First-principles data

Pt₃Mg (space group No. 221) by LDA (VWN)+SOC (remark: doubtful) → density of states within about 0.2 eV of the Fermi level 0.947 states/eV per atom, mean Fermi velocity 3.623 10⁵ m/s
Ta₃Li₂ (space group No. 139), on the lattice of Ta3Cu2 by optB86b-vdW → density of states within about 0.2 eV of the Fermi level 0.624 states/eV per atom